Calculated properties

Task: estimate the HSE06+SOC result for hole carriers in Ag$_2$In$_2$Te$_3$Se in C2, #5.
Answer: Seebeck coefficient at 600 K and a carrier concentration of 1e+18 cm⁻³ 550 μV K⁻¹, Seebeck coefficient at 600 K and a carrier concentration of 1e+19 cm⁻³ 356 μV K⁻¹, Seebeck coefficient at 600 K and a carrier concentration of 1e+20 cm⁻³ 180 μV K⁻¹ and Seebeck coefficient at 600 K and a carrier concentration of 1e+21 cm⁻³ 65 μV K⁻¹

Task: estimate the HSE06+SOC result for hole carriers in Ca$_3$Ti$_2$O$_7$ in I4/mmm, #139.
Answer: Seebeck coefficient at 600 K and a carrier concentration of 1e+18 cm⁻³ 709 μV K⁻¹, Seebeck coefficient at 600 K and a carrier concentration of 1e+19 cm⁻³ 511 μV K⁻¹, Seebeck coefficient at 600 K and a carrier concentration of 1e+20 cm⁻³ 316 μV K⁻¹ and Seebeck coefficient at 600 K and a carrier concentration of 1e+21 cm⁻³ 150 μV K⁻¹

Task: estimate the r2SCAN+SOC result for conduction-band electrons in KCu$_3$Se$_2$ in C2/m, #12 (remark: The undoped crystal's own electrons and holes change the coefficient by 10 μV/K or more up to 10¹⁸ per cm³ at 600 K and up to 10¹⁹ at 900 K, and the second set's often at heavier doping and lower temperature too. Those values hang on the gap, and on giving electrons and holes the same relaxation time. r2SCAN usually makes a gap too narrow. HSE06 gives these bands a gap of 1.02 eV).
Answer: Seebeck coefficient at 600 K and a carrier concentration of 1e+18 cm⁻³ -237 μV K⁻¹, Seebeck coefficient at 600 K and a carrier concentration of 1e+19 cm⁻³ -203 μV K⁻¹ and Seebeck coefficient at 600 K and a carrier concentration of 1e+20 cm⁻³ -80 μV K⁻¹

Q: What does r2SCAN+SOC give for conduction-band electrons in Na$_2$PdF$_4$ in P2$_1$/c, #14 (remark: The undoped crystal's own electrons and holes change the coefficient by 10 μV/K or more up to 10¹⁸ per cm³ at 900 K, and the second set's often at heavier doping and lower temperature too. Those values hang on the gap, and on giving electrons and holes the same relaxation time. r2SCAN usually makes a gap too narrow. HSE06 gives these bands a gap of 3.62 eV; The electrons are so heavy that they may hop rather than move in bands, which the calculation assumes)?
A: The Seebeck coefficient at 600 K and a carrier concentration of 1e+18 cm⁻³ is -867 μV K⁻¹, the Seebeck coefficient at 600 K and a carrier concentration of 1e+19 cm⁻³ is -668 μV K⁻¹, the Seebeck coefficient at 600 K and a carrier concentration of 1e+20 cm⁻³ is -470 μV K⁻¹ and the Seebeck coefficient at 600 K and a carrier concentration of 1e+21 cm⁻³ is -268 μV K⁻¹.

Q: What does HSE06+SOC give for conduction-band electrons in ordered Mg$_{0.75}$Hg$_{0.25}$Te in P$\bar{4}$3m, #215?
A: The Seebeck coefficient at 600 K and a carrier concentration of 1e+18 cm⁻³ is -402 μV K⁻¹, the Seebeck coefficient at 600 K and a carrier concentration of 1e+19 cm⁻³ is -219 μV K⁻¹ and the Seebeck coefficient at 600 K and a carrier concentration of 1e+20 cm⁻³ is -82 μV K⁻¹.

Task: estimate the HSE06+SOC result for conduction-band electrons in SnWO$_4$ in P2$_1$/c, #14.
Answer: Seebeck coefficient at 600 K and a carrier concentration of 1e+18 cm⁻³ -737 μV K⁻¹, Seebeck coefficient at 600 K and a carrier concentration of 1e+19 cm⁻³ -538 μV K⁻¹, Seebeck coefficient at 600 K and a carrier concentration of 1e+20 cm⁻³ -340 μV K⁻¹ and Seebeck coefficient at 600 K and a carrier concentration of 1e+21 cm⁻³ -149 μV K⁻¹

Q: What does r2SCAN+SOC give for holes in HfSi2O6 in C2/c?
A: The Seebeck coefficient at 600 K and a carrier concentration of 1e+18 cm⁻³ is 791 μV K⁻¹, the Seebeck coefficient at 600 K and a carrier concentration of 1e+19 cm⁻³ is 593 μV K⁻¹, the Seebeck coefficient at 600 K and a carrier concentration of 1e+20 cm⁻³ is 395 μV K⁻¹ and the Seebeck coefficient at 600 K and a carrier concentration of 1e+21 cm⁻³ is 202 μV K⁻¹.

Q: What does HSE06+SOC give for conduction-band electrons in LaMoO$_5$ in P2$_1$/c, #14?
A: The Seebeck coefficient at 600 K and a carrier concentration of 1e+18 cm⁻³ is -716 μV K⁻¹, the Seebeck coefficient at 600 K and a carrier concentration of 1e+19 cm⁻³ is -518 μV K⁻¹, the Seebeck coefficient at 600 K and a carrier concentration of 1e+20 cm⁻³ is -320 μV K⁻¹ and the Seebeck coefficient at 600 K and a carrier concentration of 1e+21 cm⁻³ is -127 μV K⁻¹.

Task: estimate the r2SCAN+SOC result for hole carriers in ScInSe$_3$ in Cmc2$_1$, #36 (remark: The undoped crystal's own electrons and holes change the coefficient by 10 μV/K or more up to 10¹⁹ per cm³ at 900 K, and the second set's often at heavier doping and lower temperature too. Those values hang on the gap, and on giving electrons and holes the same relaxation time. r2SCAN usually makes a gap too narrow. HSE06 gives these bands a gap of 1.29 eV).
Answer: Seebeck coefficient at 600 K and a carrier concentration of 1e+18 cm⁻³ 565 μV K⁻¹, Seebeck coefficient at 600 K and a carrier concentration of 1e+19 cm⁻³ 369 μV K⁻¹, Seebeck coefficient at 600 K and a carrier concentration of 1e+20 cm⁻³ 184 μV K⁻¹ and Seebeck coefficient at 600 K and a carrier concentration of 1e+21 cm⁻³ 65 μV K⁻¹

Q: What does r2SCAN+SOC give for hole carriers in AgSn$_2$TeS$_3$ in R$\bar{3}$m, #166 (remark: The undoped crystal's own electrons and holes change the coefficient by 10 μV/K or more up to 10¹⁹ per cm³ at 300 K, up to 10²⁰ at 600 K and up to 10²¹ at 900 K, and the second set's often at heavier doping and lower temperature too. Those values, of which some even have their sign reversed, hang on the gap, and on giving electrons and holes the same relaxation time. r2SCAN usually makes a gap too narrow. HSE06 gives these bands a gap of 0.49 eV)?
A: The Seebeck coefficient at 600 K and a carrier concentration of 1e+18 cm⁻³ is -29 μV K⁻¹, the Seebeck coefficient at 600 K and a carrier concentration of 1e+19 cm⁻³ is -3 μV K⁻¹, the Seebeck coefficient at 600 K and a carrier concentration of 1e+20 cm⁻³ is 166 μV K⁻¹ and the Seebeck coefficient at 600 K and a carrier concentration of 1e+21 cm⁻³ is 97 μV K⁻¹.

Q: What does HSE06+SOC give for electrons in ZnGaAlSe4 in I-4?
A: The Seebeck coefficient at 600 K and a carrier concentration of 1e+18 cm⁻³ is -380 μV K⁻¹, the Seebeck coefficient at 600 K and a carrier concentration of 1e+19 cm⁻³ is -195 μV K⁻¹ and the Seebeck coefficient at 600 K and a carrier concentration of 1e+20 cm⁻³ is -93 μV K⁻¹.

Task: estimate the HSE06+SOC result for conduction-band electrons in Ca$_4$MgSe$_5$ in R$\bar{3}$m, #166.
Answer: Seebeck coefficient at 600 K and a carrier concentration of 1e+18 cm⁻³ -582 μV K⁻¹, Seebeck coefficient at 600 K and a carrier concentration of 1e+19 cm⁻³ -384 μV K⁻¹, Seebeck coefficient at 600 K and a carrier concentration of 1e+20 cm⁻³ -194 μV K⁻¹ and Seebeck coefficient at 600 K and a carrier concentration of 1e+21 cm⁻³ -51 μV K⁻¹

Task: estimate the HSE06+SOC result for conduction-band electrons in BaZnO$_2$ in Cmcm, #63.
Answer: Seebeck coefficient at 600 K and a carrier concentration of 1e+18 cm⁻³ -449 μV K⁻¹, Seebeck coefficient at 600 K and a carrier concentration of 1e+19 cm⁻³ -256 μV K⁻¹ and Seebeck coefficient at 600 K and a carrier concentration of 1e+20 cm⁻³ -97 μV K⁻¹

Task: estimate the HSE06 hybrid DFT result for hole carriers in NaSmTe$_2$ in R$\bar{3}$m, #166.
Answer: Seebeck coefficient at 600 K and a carrier concentration of 1e+18 cm⁻³ 624 μV K⁻¹, Seebeck coefficient at 600 K and a carrier concentration of 1e+19 cm⁻³ 427 μV K⁻¹, Seebeck coefficient at 600 K and a carrier concentration of 1e+20 cm⁻³ 243 μV K⁻¹ and Seebeck coefficient at 600 K and a carrier concentration of 1e+21 cm⁻³ 91 μV K⁻¹

Task: estimate the r2SCAN+SOC result for hole carriers in AuInTe$_2$ in I$\bar{4}$2m, #121.
Answer: Seebeck coefficient at 600 K and a carrier concentration of 1e+18 cm⁻³ 693 μV K⁻¹, Seebeck coefficient at 600 K and a carrier concentration of 1e+19 cm⁻³ 495 μV K⁻¹, Seebeck coefficient at 600 K and a carrier concentration of 1e+20 cm⁻³ 299 μV K⁻¹ and Seebeck coefficient at 600 K and a carrier concentration of 1e+21 cm⁻³ 120 μV K⁻¹

Q: What does r2SCAN+SOC give for conduction-band electrons in C$_8$H$_{16}$Au$_2$N$_8$Zn in C2/m, #12?
A: The Seebeck coefficient at 600 K and a carrier concentration of 1e+18 cm⁻³ is -624 μV K⁻¹, the Seebeck coefficient at 600 K and a carrier concentration of 1e+19 cm⁻³ is -426 μV K⁻¹, the Seebeck coefficient at 600 K and a carrier concentration of 1e+20 cm⁻³ is -230 μV K⁻¹ and the Seebeck coefficient at 600 K and a carrier concentration of 1e+21 cm⁻³ is -34 μV K⁻¹.